[rVV10] Cu4KAsS4 (space group P21): unit cell volume (20 atoms) = 400.4 Å³
[r2SCAN+SOC] Au4Zr (space group I4/m): unit cell volume (10 atoms) = 179.0 Å³